First-principles data

formula & space group & method & computed band gap E$_{g}$ [eV] \\
\hline
Nb$_{3}$WB$_{4}$ & Cm, #8 & HISS & 0.0 \\